Ca2YMgTe4 [P2/m] was studied in r²SCAN+rVV10, where its unit cell volume (Z = 1) equals 237.1 Å³.

Within MACE-MPA-0+D3(BJ) (machine-learned potential), CdO4Sc2 [#227] is found to have a unit cell volume of 728.9 Å³ and a number of atoms in the cell of 56.

Within PBE, CSn [#186] is found to have a unit cell volume of 131.5 Å³ and a number of atoms in the cell of 8.

Within PBEsol, CsCl-type RuSi [#221] is found to have a unit cell volume of 24.67 Å³ and a number of atoms in the cell of 2.

Within r²SCAN+rVV10, Cl6ErLu [#148] is found to have a unit cell volume (hexagonal axes) of 631.7 Å³ and a number of atoms in the cell of 24.

Li2ZnF4 [P4122] was studied in PBE0, where its unit cell volume (Z = 4) equals 292.3 Å³.

Within PBE, OPb [#131] is found to have a unit cell volume of 86.14 Å³, a number of formula units Z of 2 and a volume per atom of 21.53 Å³.

MgO4Ti2 [#76] was studied in r²SCAN+U, where its unit cell volume equals 313.3 Å³, its number of formula units Z equals 4 and its volume per atom equals 11.19 Å³.

Within PET-OMat-S (machine-learned potential), Co2Pd4Si3 [#38] is found to have a unit cell volume (Z = 2) of 239.4 Å³ and a volume per atom of 13.30 Å³.

Hg2P4SiSn [#82] was studied in LDA, where its unit cell volume equals 360.0 Å³ and its number of formula units Z equals 2.

Fe4NiPd3 [#12] was studied in r2SCAN, where its unit cell volume equals 210.0 Å³, its number of atoms in the cell equals 16 and its volume per atom equals 13.12 Å³.

Within r2SCAN, HSbSr [#11] is found to have a unit cell volume (Z = 2) of 158.7 Å³ and a volume per atom of 26.45 Å³.

Within PBEsol, AlLi7 [#2] is found to have a unit cell volume (8 atoms) of 144.1 Å³ and a volume per atom of 18.01 Å³.

Within r2SCAN, AgGaS3Zn [#8] is found to have a unit cell volume (Z = 2) of 250.4 Å³ and a volume per atom of 20.87 Å³.

MgZrCu [P4/nmm] was studied in r2SCAN, where its unit cell volume equals 111.8 Å³, its number of atoms in the cell equals 6 and its volume per atom equals 18.63 Å³.

Within PBE, Li2SrNb2O7 [I4/mmm] is found to have a unit cell volume of 290.5 Å³ and a number of atoms in the cell of 24.

Within r2SCAN, BH4KO4 [#88] is found to have a unit cell volume (40 atoms) of 380.4 Å³.

Cu2PdSi [#38] was studied in PBEsol, where its unit cell volume equals 100.7 Å³ and its number of formula units Z equals 2.

Within r²SCAN+SOC, Na2InAlSeS3 [P1] is found to have a unit cell volume of 202.4 Å³ and a number of formula units Z of 1.

Li2PbTeO6 [R3] was studied in r²SCAN+rVV10, where its unit cell volume (hexagonal axes, Z = 3) equals 344.7 Å³.

Within vdW-DF3-opt2, ε-InSe is found to have a unit cell volume (8 atoms) of 237.1 Å³.

cubic SrRuO3 [Pm-3m] was studied in LDA (remark: doubtful), where its unit cell volume equals 58.20 Å³ and its number of atoms in the cell equals 5.

Within r2SCAN, Ga3Sc5 [#193] is found to have a unit cell volume (16 atoms) of 336.0 Å³ and a volume per atom of 21.00 Å³.

Within r²SCAN+U, FeNaNiO3 [#11] is found to have a unit cell volume (12 atoms) of 121.7 Å³ and a volume per atom of 10.14 Å³.

Fe4Ni [#87] was studied in MACE-MPA-0 (machine-learned potential), where its unit cell volume (Z = 2) equals 117.7 Å³.

NaGdRe4O16·4H2O [#118] was studied in r²SCAN+rVV10, where its unit cell volume (Z = 2) equals 852.0 Å³.

Within r2SCAN, Bi2O6Sr [#162] is found to have a unit cell volume (Z = 1) of 145.0 Å³.

Co2NiTa [#119] was studied in SevenNet-0 (machine-learned potential), where its unit cell volume (8 atoms) equals 97.73 Å³ and its volume per atom equals 12.22 Å³.

Within PBEsol, Ge5S5SnTe [#156] is found to have a unit cell volume of 266.6 Å³ and a number of atoms in the cell of 12.

C10Ta9 [#2] was studied in r2SCAN, where its unit cell volume (Z = 1) equals 219.6 Å³.

Within r2SCAN, ordered In0.25Al0.75As0.5Sb0.5 [#160] is found to have a unit cell volume (hexagonal axes) of 660.3 Å³ and a number of atoms in the cell of 24.

Within PBEsol, As2Se2TiZr [#44] is found to have a unit cell volume of 223.9 Å³ and a number of formula units Z of 2.